Simulation summary

Formula, Symmetry, Method, Remark, Result
trigonal LiGaO2 (lithium gallate), P3_121, r2SCAN, -, cell volume (Z = 3) 124.7 Å³; volume per atom 10.39 Å³
hexagonal Pr3Ga3Ge2O10S3, P-62c, vdW-DF3-opt2, -, cell volume V (42 atoms) 653.5 Å³
trigonal NaSrRhF6, P312, PET-MAD-S 1.6 (machine-learned potential), -, unit cell volume (9 atoms) 135.8 Å³
monoclinic InGaP2, Cm, PBEsol, -, unit cell volume 545.8 Å³; number of atoms in the cell 24
orthorhombic SiGe, Pmm2, PBE, -, volume of the unit cell 175.6 Å³; number of formula units Z 4
rocksalt yttrium antimonide, -, PET-OMat-S (machine-learned potential), -, unit cell volume 239.2 Å³; number of atoms in the cell 8
tetragonal Ga2SiSe, I-42d, r2SCAN, -, conventional cell volume (Z = 4) 370.2 Å³
tetragonal YCr2GeSi, I4mm, PBEsol, not the ground state, conventional cell volume (10 atoms) 157.5 Å³
trigonal Sr6Pt2Au, P-31m, PET-MAD-S 1.6 (machine-learned potential), -, cell volume V (Z = 1) 352.5 Å³
rhombohedral AuCu5Cl6, R3, LDA, doubtful: it relaxed to a cell whose proportions differ from the given one's by over 8%, unit-cell volume (hexagonal axes) 630.9 Å³; number of formula units Z 3
orthorhombic CsTaWO6, Imma, r2SCAN, -, cell volume (36 atoms) 560.9 Å³; volume per atom 15.58 Å³
orthorhombic MoSb2, Pnnm, WC, -, unit cell volume 140.9 Å³; number of atoms in the cell 6
tetragonal Ba4SiGe3N8, P-4, HSE06, -, cell volume V 244.9 Å³; number of formula units Z 1
BaP2O6, P21/c, r2SCAN+rVV10, -, volume of the conventional unit cell 495.7 Å³; number of formula units Z 4; volume per atom 13.77 Å³
orthorhombic AlIn3PAs3, Amm2, SevenNet-l3i5 (machine-learned potential), -, cell volume 436.6 Å³; number of formula units Z 2; volume per atom 27.29 Å³
Mn2CoGe, P4/mmm, r2SCAN, -, cell volume (4 atoms) 53.32 Å³
cubic BiPd6O8, Fm-3m, r2SCAN, -, unit cell volume (60 atoms) 896.4 Å³
monoclinic InAlSnO5, P2_1/c, r2SCAN+rVV10, -, volume of the conventional unit cell 395.2 Å³; number of formula units Z 4
Pt4Pd5Zn, Pmmm, PBEsol, -, cell volume V 145.9 Å³; number of formula units Z 1
tetragonal SnGe5, P-4m2, SOGGA, -, unit cell volume (Z = 2) 292.5 Å³
cubic RuPtP, F-43m, MS0, -, unit-cell volume (Z = 4) 169.9 Å³; volume per atom 14.15 Å³
GaAl5As6, Pmm2, PBE, -, cell volume V (12 atoms) 283.0 Å³
Cd2PCl, I-42d, r2SCAN, -, unit-cell volume 445.9 Å³; number of formula units Z 4
orthorhombic Ti2SiGe, Pmmm, LDA, -, cell volume (4 atoms) 58.25 Å³